Q: What does r²SCAN give for MnFe3Al2 (#65)?
A: The cell volume per atom is 12.7 Å^3/atom.

Task: estimate the r2SCAN+rVV10 result for C6H9N3OS (#14).
Answer: average electron effective mass 3.90 mₑ

Q: What does PET-OMat-S (machine-learned potential) give for Co4AgCu (#38)?
A: The bulk elastic modulus is 156 GPa.

Q: What does r2SCAN+SOC give for electrons in Ba2TeSe3 (Immm) (remark: The undoped crystal's own electrons and holes change the coefficient by 10 μV/K or more up to 10²¹ per cm³ at 300 K, up to 10²¹ at 600 K and up to 10²¹ at 900 K, and the second set's often at heavier doping and lower temperature too. Those values, of which some even have their sign reversed, hang on the overlap, and on giving electrons and holes the same relaxation time. r2SCAN can close a real gap. HSE06 gives these bands no gap)?
A: The Seebeck coefficient S at T = 900 K and doping concentration 1e+18 cm⁻³ is -3 uV/K, the Seebeck coefficient S at T = 900 K and doping concentration 1e+19 cm⁻³ is -3 uV/K, the Seebeck coefficient S at T = 900 K and doping concentration 1e+20 cm⁻³ is -3 uV/K and the Seebeck coefficient S at T = 900 K and doping concentration 1e+21 cm⁻³ is 1 uV/K.

Task: estimate the r2SCAN+SOC result for holes in CuTaF6 (R-3) (remark: The undoped crystal's own electrons and holes change the coefficient by 10 μV/K or more up to 10¹⁹ per cm³ at 900 K, and the second set's often at heavier doping and lower temperature too. Those values hang on the gap, and on giving electrons and holes the same relaxation time. r2SCAN usually makes a gap too narrow. HSE06 gives these bands a gap of 2.69 eV; The holes are so heavy that they may hop rather than move in bands, which the calculation assumes).
Answer: Seebeck coefficient S at T = 300 K and doping concentration 1e+18 cm⁻³ 861 uV/K, Seebeck coefficient S at T = 300 K and doping concentration 1e+19 cm⁻³ 662 uV/K, Seebeck coefficient S at T = 300 K and doping concentration 1e+20 cm⁻³ 464 uV/K and Seebeck coefficient S at T = 300 K and doping concentration 1e+21 cm⁻³ 265 uV/K

Q: What does r²SCAN give for dizirconium carbide (#164)?
A: The λ_dip (reflectance) is 480 nm and the reflectance at the dip minimum is 33 %.

Task: estimate the r²SCAN result for CuSnP2 (#122).
Answer: ρλ product along the least favorable axis 15.4 ×10⁻¹⁶ Ω m²

Q: What does rVV10 give for Sb4O4SeS (#6) (remark: doubtful: the cell and its end members may not have kept one structure)?
A: The mixing energy relative to Sb2O2S and Sb2O2Se in the P21/m structure is 0.181 meV per atom.

Q: What does r2SCAN+U shifted to the HSE06 gap give for MgCoF5 (#71)?
A: The refractive index n (λ → ∞) is 1.51, the ion-clamped dielectric constant is 2.28, the real refractive index (589 nm) is 1.53, the birefringence Δn at long wavelengths is 0.039, the birefringence Δn at 589 nm is 0.044 and the Abbe number is 30.

Q: What does r²SCAN give for CeBC (P212121)?
A: The average volume of cerium atoms by Bader partitioning is 19.4 Å3, the average volume of boron atoms by Bader partitioning is 7.6 Å3 and the average volume of carbon atoms by Bader partitioning is 16.0 Å3.

Q: What does r²SCAN give for the (043) surface of NaTa3N5 (Cmcm)?
A: The surface energy is 1.17 J/m².

Task: estimate the r2SCAN+rVV10 result for MgRh2Bi4 (R-3m).
Answer: Fermi-level DOS projected onto Rh 4d orbitals (per eV per Rh atom) 0.53, Fermi-level DOS projected onto Bi 6s orbitals (per eV per Bi atom) 0.046 and Fermi-level DOS projected onto Bi 6p orbitals (per eV per Bi atom) 0.42

Task: estimate the r²SCAN result for the (11-20) surface of AlOF (P-6m2).
Answer: valence band maximum below the vacuum level 8.77 eV

Task: estimate the r²SCAN result for UNp4S10 (#87).
Answer: formation energy -1.86 eV atom⁻¹

Task: estimate the r²SCAN result for Cd2MnS3 (#8).
Answer: cell volume per atom 24.1 Å^3/atom

Q: What does r2SCAN+rVV10 give for Si0.67C0.33 glass (2.599 g/cc) (remark: a learned potential made the glass)?
A: The system pressure is -4.7 GPa.

Task: estimate the PET-MAD-S 1.6+D3(BJ) (machine-learned potential) result for Ba4Te3O (#221).
Answer: frequency of the lowest Γ-point optical mode (negative values denote imaginary frequencies) -147.3 1/cm

Q: What does TASK give for Ga2TeSe (P63mc)?
A: The orientationally averaged effective hole mass (harmonic average) is 0.360 mₑ.

Q: What does HSE06 give for LiCu3HfS4 (#215)?
A: The calculated band-gap energy is 3.16 eV.

Task: estimate the r2SCAN+rVV10 result for ZrSe5 (#63).
Answer: Pugh's ductility index (B/G) 2.15, longitudinal sound velocity vL 3.09 km/s, sound velocity vT (shear mode) 1.65 km/s, vm 1.85 km/s, T_Debye 185 K and κ_min 0.40 W m-1 K-1

Q: What does PBEsol give for TaNb2AlB8 (P6/mmm)?
A: The frequency of the lowest Γ-point optical mode (negative values denote imaginary frequencies) is 111.1 1/cm, the phonon-limited in-plane resistivity ρab at 300 K is 11.13 μΩ·cm, the ρc (phonon-limited, 300 K) is 18.98 μΩ·cm, the λep is 0.456 and the electron mean free path at 300 K is 9.377 nm.

Task: estimate the r²SCAN result for Rh4GaGe3 (#146).
Answer: density ρ 10.15 g/cc, signed distance to the hull of all other phases (positive above) 57 meV per atom, cohesive energy per atom 5.07 eV atom⁻¹ and Fermi-level density of states 0.61 per eV per atom

Q: What does Stillinger-Weber (force field) give for HgZn3Se2Te2 (#156) (+3% [11-20] uniaxial strain, lateral dimensions fixed) (remark: without LO-TO splitting)?
A: The ω_max(Γ) is 307 1/cm.

Q: What does HSE06+SOC give for conduction-band electrons in scandium niobate (#30)?
A: The highest power factor normalised by the relaxation time at 300 K is 17 ×10¹⁰ W/(m K² s), the highest power factor normalised by the relaxation time at 600 K is 32 ×10¹⁰ W/(m K² s) and the highest power factor normalised by the relaxation time at 900 K is 34 ×10¹⁰ W/(m K² s).

Task: estimate the r²SCAN result for the (100) surface of Pt6Si5 (P21/m).
Answer: surface energy 1.52 J/m²

Q: What does r²SCAN give for Mg14CrZn (#38)?
A: The Fermi-level DOS projected onto Cr 3d orbitals (per eV per Cr atom) is 0.33 and the Fermi-level DOS projected onto Zn 3d orbitals (per eV per Zn atom) is 0.004.

Q: What does r2SCAN+rVV10 give for the Mössbauer signal from 193Ir nuclei in Ba6IrS2I3 (#12)?
A: The Ir isomer shift relative to Ir metal is 2.97 mm/s.

Task: estimate the r²SCAN result for CeCoGa (001) (#12) (non-spin-polarized).
Answer: E_vac − EF 2.51 eV

Task: estimate the HSE06 result for RbLiPuS3 (P21/m).
Answer: calculated band-gap energy 1.74 eV

Task: estimate the HSE06 result for a Lu interstitial in Lu3B5O12 (#53).
Answer: (+3/+2) thermodynamic transition level above the valence band edge 4.78 eV, (+3/+2) thermodynamic transition level below the conduction band edge 2.39 eV, (+2/+1) thermodynamic transition level above the valence band edge 5.39 eV, (+2/+1) thermodynamic transition level below the conduction band edge 1.77 eV, (+1/0) thermodynamic transition level above the valence band edge 5.89 eV and (+1/0) thermodynamic transition level below the conduction band edge 1.28 eV

Task: estimate the r²SCAN result for Ca2P2S6 (#14) (at 600 kelvin).
Answer: lattice thermal conductivity 0.77 W m-1 K-1, phonon thermal conductivity of the isotopically pure crystal 0.77 W m-1 K-1, κph with boundary scattering for 100 nm grains 0.70 W m-1 K-1, phononic thermal diffusivity 0.43 mm²/s, CV/V 1.79 MJ/(m³ K) and heat-capacity-weighted phonon–phonon linewidth in per cent of frequency 6.2

Task: estimate the r²SCAN result for Tl2SiSe3 (P-1) (-2.4% biaxial strain in the (001) plane).
Answer: calculated direct band gap 1.943 eV